| crystal | symmetry | functional | conventional cell volume (hexagonal axes, Z = 9) [Å³] |
|---|---|---|---|
| Fe(OH)3·H2O | R3 | r2SCAN+U+rVV10 | 748.8 |